Calculated properties

* rutile tin dioxide, (Ga(Sn)–Al(Sn)) defect complex: HSE06 transition level above valence band (-1/-2) 1.52 eV, transition level below conduction band (-1/-2) 1.32 eV